DFT results

S9Sn4TeZr (No. 156) by r2SCAN+D3(BJ) (remark: doubtful: two programs disagree under rVV10) -> lattice constant c 30.12 Å
AlCaGaZn2 (No. 22) by r2SCAN -> lattice constant c 11.29 Å, density 4.733 g/cm³, mean distance to the nearest neighbour 2.642 Å, mean distance from Ca to its 16 nearest neighbours 3.308 Å
PtSn2Te6 (No. 164), biaxially strained by -2.4% in the (10-10) plane by r2SCAN+rVV10 -> lattice constant c 17.80 Å, density 7.661 g/cm³, mean distance to the nearest neighbour 2.863 Å, shortest distance from Te to its first shell of neighbours 2.698 Å, longest distance from Te to its first shell of neighbours 3.533 Å, strain normal to the (10-10) plane 1.909 %
La2Mn2O3Te2 (I4/mmm), -2.4% biaxial strain in the (100) plane by HSE06 -> lattice constant c 20.28 Å, density 6.526 g/cm³, mean distance to the nearest neighbour 2.384 Å, shortest distance from La to its first shell of neighbours 2.354 Å, longest distance from La to its first shell of neighbours 2.416 Å, strain normal to the (100) plane 1.852 %
O2Zr (No. 137), biaxially strained by +1% in the (100) plane by r2SCAN -> lattice constant c 5.278 Å, density 5.958 g/cm³, mean distance to the nearest neighbour 2.072 Å, shortest distance from Zr to its first shell of neighbours 2.067 Å, longest distance from Zr to its first shell of neighbours 2.083 Å, strain normal to the (100) plane -0.762 % [experiment: unstrained O2Zr (tetragonal, P42/nmc): a = 3.601, c = 5.174 Å (298 K, in oxidized Zr(Cr0.4Fe0.6)2 powder, XRD Rietveld), density 6.1 g/cm³ (theoretical density)]